Calculated properties

r2SCAN+rVV10 predicts that Sc(NH3)2Cl3 (space group P-1, #2) has a formation energy of -1.18 eV atom⁻¹.

r2SCAN meta-GGA predicts that SrZnBi2 (space group I4/mmm, #139) has a formation energy of -0.53 eV atom⁻¹.

r2SCAN meta-GGA predicts that SrPt5Ga3 (space group Cmcm, #63) has a formation energy of -0.75 eV atom⁻¹.

When NbOBr3 (phase not stated) is measured, the formation enthalpy is -179.3 kcal/mol (298 K). MS1 gives NbOBr3 (space group Aem2, #39) (remark: doubtful: it includes the strain energy of another functional's geometry) a formation energy of -1.49 eV atom⁻¹.

r2SCAN meta-GGA gives Yb3Ir4Ge13 (space group Pm-3n, #223) a formation energy of -0.47 eV atom⁻¹.

optB86b-vdW gives In2GaAl2As5 (space group Imm2, #44) (remark: doubtful: it includes the strain energy of another functional's geometry) a formation energy of -0.31 eV atom⁻¹.

r2SCAN meta-GGA predicts that ScInO (space group R-3m, #166) has a formation energy of -2.22 eV atom⁻¹.

PET-MAD-S 1.6 (machine-learned potential) gives Zr2NbTi3Ge2Si (space group Amm2, #38) a formation energy of -0.78 eV atom⁻¹.

r2SCAN-L gives Ti4Ni3Pt3 (space group Amm2, #38) (periodic 1/1 multilayer) (remark: doubtful: it includes the strain energy of another functional's geometry) a formation energy of -0.64 eV atom⁻¹.

BEEF-vdW predicts that NaAgSe (space group P63/mmc) has a formation energy of -0.60 eV atom⁻¹.

B3LYP predicts that CsCuZrS3 (space group Cmcm, #63) has a formation energy of -1.48 eV atom⁻¹.

HSE06 hybrid DFT gives Ba2BiNbO6 (space group C2/m, #12) (remark: doubtful: it includes the strain energy of another functional's geometry) a formation energy of -2.56 eV atom⁻¹.

Experimentally, ScF3 (Pm-3m) has a formation enthalpy of -389.4 kcal/mol (298 K). MS2 gives cubic ScF3 a formation energy of -3.97 eV atom⁻¹.

r2SCAN meta-GGA gives LiBiO3 (space group R3c, #161) a formation energy of -1.33 eV atom⁻¹.

r2SCAN meta-GGA gives Sr3Mg4Ge4 (space group Immm) a formation energy of -0.57 eV atom⁻¹.

r2SCAN meta-GGA predicts that Zr2TiRu5B2 (space group P4/mbm, #127) has a formation energy of -0.73 eV atom⁻¹.

r2SCAN+rVV10 predicts that Tl3BiPo (space group P2_1/m, #11) has a formation energy of -0.13 eV atom⁻¹.

DFT (PBEsol) gives LiCdPO4 (space group I-4) a formation energy of -2.09 eV atom⁻¹.

r2SCAN meta-GGA gives FeRh6Ga (space group C2/m, #12) a formation energy of -0.22 eV atom⁻¹.

r2SCAN meta-GGA gives AmSeS (space group P2_1/c, #14) a formation energy of -1.66 eV atom⁻¹.

r2SCAN meta-GGA gives Ti8CN7 (space group Fm-3m) a formation energy of -1.84 eV atom⁻¹.

rev-vdW-DF2 gives In6TeSe2S3 (space group P3m1, #156) a formation energy of -0.49 eV atom⁻¹.

r2SCAN+U+rVV10 gives K2InTiBr6 (space group P-1, #2) a formation energy of -1.49 eV atom⁻¹.

DFT-LDA predicts that Sb2SO6 (space group Ccce, #68) (remark: doubtful: it includes the strain energy of another functional's geometry) has a formation energy of -1.50 eV atom⁻¹.